Hf4ZnSnN2 (space group P-6m2) by r²SCAN -> interband part of Im ε(ω) at a photon energy of 0.5 eV 62, interband part of Im ε(ω) at a photon energy of 0.75 eV 35, interband part of Im ε(ω) at a photon energy of 1 eV 37, interband part of Im ε(ω) at a photon energy of 1.25 eV 41, interband part of Im ε(ω) at a photon energy of 1.5 eV 29, interband part of Im ε(ω) at a photon energy of 2 eV 17
Sc3Rh4 (space group R-3) by r²SCAN -> interband part of Im ε(ω) at a photon energy of 0.5 eV 75, interband part of Im ε(ω) at a photon energy of 0.75 eV 61, interband part of Im ε(ω) at a photon energy of 1 eV 48, interband part of Im ε(ω) at a photon energy of 1.25 eV 36, interband part of Im ε(ω) at a photon energy of 1.5 eV 30, interband part of Im ε(ω) at a photon energy of 2 eV 16
MgRhSi (space group Pnma) by r²SCAN -> interband part of Im ε(ω) at a photon energy of 3 eV 10, interband part of Im ε(ω) at a photon energy of 5 eV 8.3
TlNi2S2 (space group I4/mmm) by r²SCAN -> interband part of Im ε(ω) at a photon energy of 3 eV 6.0, interband part of Im ε(ω) at a photon energy of 5 eV 7.7